First-principles data

* cobalt(II) tellurite (CoTeO3) (No. 62): a study of an altermagnet's splitting in HSE06 (with r2SCAN+U's k-mesh correction) average altermagnetic splitting ⟨ΔE⟩ from HSE06 0.025 eV
* ScBN2 (No. 160): DFT (r2SCAN) calculated direct gap Eg,dir 2.979 eV